G0W0@r2SCAN predicts that YVO3 in Pnma (start: r²SCAN) has a CBM exchange splitting ΔE_ex (G₀W₀/r²SCAN) of 0.82 eV and a quasiparticle spin splitting of the VB edge in r²SCAN-based G_0W_0 of 3.50 eV.